{"formula": "CaMg2As2(0001) (P-3m1) on a HfO2(010) (Pbca) substrate", "xc": "r2SCAN+rVV10", "work of separation [J/m²]": 1.25, "shortest distance across [Å]": 1.94, "interface dipole [eV]": -0.79}
{"formula": "Ba3As2O8(0001) (R-3m) on a TlInSe2(110) (I4/mcm) substrate", "xc": "r2SCAN+rVV10", "work of separation [J/m²]": 0.39, "shortest distance across [Å]": 2.66, "interface dipole [eV]": -1.42}
{"formula": "RuAl(110) (Pm-3m) on a LaYO3(100) (Pnma) substrate", "xc": "r2SCAN+rVV10", "remark": "this method failed a lab check: work of separation", "work of separation [J/m²]": 1.61}
{"formula": "Th3P4(100) (I-43d) on a CaTe(100) (Fm-3m) substrate", "xc": "r2SCAN+rVV10", "work of separation [J/m²]": 0.77, "shortest distance across [Å]": 2.94, "interface dipole [eV]": -0.13}
{"formula": "TlInS2(0001) (P63/mmc) on a ZnO(0001)A (P63mc) substrate", "xc": "r2SCAN+rVV10", "work of separation [J/m²]": 0.595, "shortest distance across [Å]": 2.58, "interface dipole [eV]": 0.577}
{"formula": "TiSi2(010) (Fddd) on a Ni3P(101) (I-4) substrate", "xc": "r2SCAN+rVV10", "work of separation [J/m²]": 3.87, "shortest distance across [Å]": 2.20, "contact potential [eV]": -0.657}
{"formula": "Pm-3m NdHg(100) on I-42m Cu2CdSiTe4(001)", "xc": "r2SCAN+rVV10", "remark": "this method failed a lab check: work of separation", "work of separation [J/m²]": 2.24}
{"formula": "Pm-3n V3Sb(110) on P4/mcc TaTe4(100)", "xc": "r2SCAN+rVV10", "work of separation [J/m²]": 3.00, "shortest distance across [Å]": 2.57, "contact potential [eV]": -1.11}
{"formula": "Sr4P2O(001) (I4/mmm) on a Zr3GeO8(001) (I-42m) substrate", "xc": "r2SCAN+rVV10", "work of separation [J/m²]": 1.09, "shortest distance across [Å]": 2.50, "interface dipole [eV]": -2.00}
{"formula": "Pm-3m HoHg(100) on P4/mmm FePt(100)", "xc": "r2SCAN+rVV10", "work of separation [J/m²]": 5.11, "shortest distance across [Å]": 2.70, "contact potential [eV]": -1.34}
{"formula": "Cu(111) (Fm-3m) on a TiC(100) (Fm-3m) substrate", "xc": "r2SCAN+rVV10", "work of separation [J/m²]": 2.54, "shortest distance across [Å]": 2.13, "contact potential [eV]": 0.296}
{"formula": "Pt3Ge2(001) (Pnma) on a Li3P(10-10) (P63/mmc) substrate", "xc": "r2SCAN+rVV10", "remark": "this method failed a lab check: work of separation", "work of separation [J/m²]": 1.28}
{"formula": "KN3(100) (I4/mcm) on a ZnS(110) (F-43m) substrate", "xc": "r2SCAN+rVV10", "work of separation [J/m²]": 0.398, "shortest distance across [Å]": 2.05, "interface dipole [eV]": -1.29}
{"formula": "PtTe(0001) (R-3m) on a HoRh(110) (Pm-3m) substrate", "xc": "r2SCAN+rVV10", "work of separation [J/m²]": 1.94, "shortest distance across [Å]": 2.59, "contact potential [eV]": 0.89}
{"formula": "AlP(110) (F-43m) on a CsICl2(01-12) (R-3m) substrate", "xc": "r2SCAN+rVV10", "work of separation [J/m²]": 0.77, "shortest distance across [Å]": 2.13, "interface dipole [eV]": -0.60}
{"formula": "BeO(10-10) (P63mc) on an AlInN2(110) (Pmc21) [wurtzite (10-10)] substrate", "xc": "r2SCAN+rVV10", "work of separation [J/m²]": 1.01, "shortest distance across [Å]": 1.74, "interface dipole [eV]": -0.315}